Computed values

## VMo₂ (space group Cmcm)
DFT (r2SCAN) results
absorption cross section per particle volume (C_abs/V) for a small sphere immersed in water, 400 to 700 nm: 9.9 μm²/μm³
absorption cross section per particle volume (C_abs/V) for a small sphere immersed in water, 700 to 1350 nm: 3.6 μm²/μm³

## trigonal PtSe₂(0001)/rhombohedral Bi₂GeTe₄(0001) junction
r2SCAN+rVV10 results
smallest cross-interface atomic separation: 3.47 Å

## Au3GeS4 (space group I-42m)
MACE-MPA-0 (machine-learned potential) results
remark: without LO-TO splitting
highest phonon wavenumber at q = 0 (without LO–TO splitting): 298 1/cm

## ordered Mg₀.₄Cd₀.₂Zn₀.₄O (space group I4̄m2)
MACE-MPA-0 (machine-learned potential) results
volume: 13.1 Å^3/atom

## CaZnSbF (space group P4/nmm)
DFT (r2SCAN) results
main component V_zz of the EFG tensor at F: -1.24 ×10²¹ V/m²
η_Q(F): 0.00

## Sr₂Ti₆O₁₃ (space group C2/m)
r2SCAN+U results
root-mean-square displacement of Sr along one axis at 0 K: 0.048 Å
root-mean-square displacement of Ti along one axis at 0 K: 0.039 Å
root-mean-square displacement of O along one axis at 0 K: 0.058 Å

## Ti₅Si₃ deposited on Si(111), with Al segregated at the interface
DFT (r2SCAN) results
specific interfacial energy: 0.95 J m-2

## MoO₃ (space group P6₃/m), Ta incorporated on the Mo sublattice (TaMo)
r2SCAN with HSE06 band edges results
transition level ε(2+/+) measured from the VBM: 1.24 eV
transition level ε(2+/+) measured down from the CBM: 3.08 eV
transition level ε(+/0) measured from the VBM: 1.68 eV
transition level ε(+/0) measured down from the CBM: 2.64 eV
transition level ε(0/-) measured from the VBM: 1.96 eV
transition level ε(0/-) measured down from the CBM: 2.37 eV

## KNa2BaFeTi3Si4O18 (space group P1)
r2SCAN+U results
energy above the hull (EAH): 9 meV atom⁻¹
calculated density: 3.59 g/cm³

## Zr₄TaN₄ (space group I4/m)
vdW-DF3-opt2 results
calculated E_gap: 0.00 eV

## Pd₃Au₃Te₈ (space group R3̄m)
r2SCAN+rVV10 results
optical reflectivity R at 450 nm: 56 %
optical reflectivity R at 550 nm: 53 %
optical reflectivity R at 633 nm: 49 %
optical reflectivity R at 650 nm: 50 %

## CsAl(NH₂)₄ (space group P4/n)
r2SCAN+rVV10 shifted to the HSE06 gap results
direct optical absorption onset E_onset at 1 μm⁻¹: 5.49 eV
calculated absorption onset relative to the band gap: 0.55 eV
direct optical absorption onset E_onset at 10 μm⁻¹: 6.28 eV
direct absorption coefficient at 589 nm: 0.00 per μm
limiting efficiency of a 0.5-micrometre-thick solar cell based on the direct absorption spectrum: 0.0 %

## NiTiTaO₆ (space group P4₂nm)
r2SCAN+U shifted to the HSE06 gap results
ordinary refractive index at 589 nm: 2.71
refractive index n_c at 589 nm: 3.06

## K3BiPu2O9 (space group Cm)
DFT (r2SCAN) results
volume: 16.3 Å^3/atom

## YTe₃ (space group Cmcm)
r2SCAN+rVV10 results
absorption cross section per particle volume (C_abs/V) for a small sphere immersed in water, 400 to 700 nm: 22 μm²/μm³
absorption cross section per particle volume (C_abs/V) for a small sphere immersed in water, 700 to 1350 nm: 1.9 μm²/μm³

## Gd₃AlVS₇ (space group P6₃)
DFT (r2SCAN) results
m_e* (DOS): 7.7 m₀
effective density of states in the conduction band at 300 K: 5.3e+20 per cm³
gap to the next-higher conduction band in the same spin channel: 0.01 eV
hole mass: 2.4 m₀
valence-band density-of-states effective mass: 4.6 m₀
effective density of states in the valence band at 300 K: 2.5e+20 per cm³

## Mg2TaIr3 (space group Cmmm)
DFT (r2SCAN) results
remark: metallic, and in good metals electrons carry most of the heat
Pugh ratio (K/G): 1.95
P-wave velocity V_P: 4.70 km/s
v_t: 2.59 km/s
v_m: 2.89 km/s
θ_D: 347 K
minimum lattice thermal conductivity: 0.89 W/m·K

## Ca₃MnAl₃Si₂ (space group P6̄2m)
DFT (r2SCAN) results
enthalpy of formation: -0.40 eV per atom

## defect chalcopyrite CdAl₂Te₄
DFT (PBEsol) results
lowest zone-centre optic mode frequency (negative when imaginary): 50.99 1/cm
mean phonon thermal conductivity κ_ph at a temperature of 300 K: 2.918 W/m·K
phonon thermal conductivity κ_ph in the plane normal to c at 300 K: 2.792 W/m·K
lattice thermal conductivity parallel to c (300 K): 3.170 W/m·K
direction-averaged lattice contribution to the thermal conductivity at 300 K with every element isotopically pure: 2.965 W/m·K

## La₂Zn₃Si₆ (space group Cmcm)
DFT (r2SCAN) results
elastic modulus c44: 67.3 GPa
elastic modulus c55: 44.8 GPa
elastic modulus c66: 65.5 GPa

## Lu₂O₃ (space group R3̄c), T/K = 600
DFT (r2SCAN) results
κ_L,a: 7.1 W/m·K
lattice thermal conductivity κ_l in the b direction: 7.1 W/m·K
lattice part of the thermal conductivity along c: 6.7 W/m·K

## AgPuBr₆ (space group C2/m)
r2SCAN+rVV10 results
electron mass 2° off the [101] direction: 3.2 m₀

## ZrTaVO₆ (space group P4₂nm)
r2SCAN+U results
shear modulus G: 90.6 GPa
Young's modulus E: 239 GPa
Poisson ratio (ν): 0.32
calculated density: 6.61 g/cm³
hydrostatic bulk modulus: 221 GPa
universal elastic anisotropy index: 1.6

## NiTaO₄ (space group P2/c), T/K = 600
r2SCAN+U results
upper cut-off frequency enclosing 50% of the integrated spectral thermal conductivity κ(ω) for 100 nm grains: 82 1/cm
upper cut-off frequency enclosing 90% of the integrated spectral thermal conductivity κ(ω) for 100 nm grains: 323 1/cm